We ran r2SCAN on CrNi4Pt7 (No. 2) and found that its N(EF) is 0.95 per eV per atom.
We ran r2SCAN on Sr3Au3Si (C2/m) and found that its N(EF) is 0.42 per eV per atom.
When Hf8NiIr3 (No. 21) is calculated with r2SCAN, the N(EF) is 0.93 per eV per atom.
When SrPdPt2Si2 (P-3m1) is calculated with r2SCAN, the N(EF) is 0.39 per eV per atom.
When La3Ru2Sn3 (No. 12) is calculated with r2SCAN, the N(EF) is 0.59 per eV per atom.
We ran r2SCAN on La2Au3Al4Ge (No. 115) and found that its N(EF) is 0.34 per eV per atom.
When Sr2AlRhO6 (No. 225) is calculated with r2SCAN, the N(EF) is 0.29 per eV per atom.
When Cu2CoSe4 (No. 12) is calculated with r2SCAN, the N(EF) is 0.44 per eV per atom.